DFT results

At the WC level, FeCo2Pt (P4/mmm) shows a calculated electronic band gap of 0.00 eV. At the HSE06 level, TiCoCuAl (Pmm2) shows a calculated electronic band gap of 0.00 eV. According to HSE06, monoclinic lithium cadmium indium selenide (LiCdInSe3) (Cm) has a calculated electronic band gap of 2.04 eV. At the HSE06 level, a configurationally random alloy of FeInO3 (R-3c) shows a calculated electronic band gap of 3.52 eV. At the r²SCAN level, tetragonal calcium gold germanide (Ca5Au2Ge) (I4/mcm) shows a calculated electronic band gap of 0.00 eV. According to HSE06, Dy5Mo2O12 (C2) (remark: 4f levels left out) has a calculated electronic band gap of 1.47 eV. At the HSE06 level, triclinic F22Nb4Xe (P1) shows a calculated electronic band gap of 5.20 eV. At the HSE06 level, tetragonal potassium promethium telluride (KPmTe4) (P4/nbm) (remark: 4f levels left out) shows a calculated electronic band gap of 0.75 eV.